Calculated properties

r2SCAN+rVV10 predicts that K3Lu(AsO4)2 (P-3m1) has a unit cell volume of 213.2 Å³ and a number of formula units Z of 1.